Calculated properties

We ran r2SCAN on diffusion of interstitial helium in GeO2 (space group P4_2/mnm, tetragonal) (rutile, q=0) and found that its Em along [0 0 1] is 0.16 eV and its upper limit of the migration energy for three-dimensional diffusion is 2.00 eV.
We ran HSE06 on diffusion of interstitial zirconium in HfO2 (space group P2_1/c, monoclinic) (monoclinic, q=+2) and found that its Em along [1 0 1] is 2.39 eV.
When vacancy-mediated sulfur diffusion on the phosphorus sublattice in InP (zinc-blende, q=0) is calculated with CCSD(T) embedded in RPA+ (remark: The program warned of gap_may_close; The region's orbitals weren't clearly set apart from the rest in both structures, so the two regions may not be alike; The program warned of embedding_orbital_count_uncertain and gap_may_close; this method missed its lab check), the 3D migration barrier is 2.17 eV.